Simulation summary

compound	symmetry	theory	volume per atom [Å³ per atom]
K2Mg2Si2O7	P-31m	r²SCAN	11